Calculated properties

1. HgK₂F₆ (space group No. 225): PBE volume of the conventional unit cell (36 atoms) 662.0 Å³, volume per atom 18.39 Å³
2. NaV3C2O2 (space group P63/mmc): r²SCAN conventional cell volume (16 atoms) 152.8 Å³
3. TiNbCl6 (space group Fm-3m): PBE volume of the unit cell (32 atoms) 906.5 Å³
4. GaTa4Te4Se4 (space group F-43m): r²SCAN unit-cell volume (Z = 4) 1318 Å³
5. PdFe₂Ti₃ (space group No. 123): EAM (force field) unit cell volume 89.57 Å³, number of formula units Z 1
6. GaCu₃Ni₃Li (space group No. 38): PBEsol unit-cell volume 180.4 Å³, number of formula units Z 2
7. Ga₆PdNi₃Ca (space group No. 38): PET-OMat-S (machine-learned potential) conventional cell volume (22 atoms) 346.1 Å³
8. Al₄AsP₃ (space group No. 215): PET-OMAD-S (machine-learned potential) volume of the unit cell (8 atoms) 168.3 Å³
9. NbZr₅N₆ (space group No. 164): MACE-MPA-0 (machine-learned potential) cell volume 144.2 Å³, number of formula units Z 1
10. half-Heusler BiRhHf: r²SCAN unit-cell volume (Z = 4) 259.6 Å³, volume per atom 21.63 Å³
11. Zn₂In (space group No. 166): MACE-MPA-0 (machine-learned potential) volume of the unit cell (hexagonal axes, Z = 3) 195.4 Å³
12. BaSrHfPbO6 (space group F-43m): SevenNet-l3i5 (machine-learned potential) unit cell volume (40 atoms) 610.8 Å³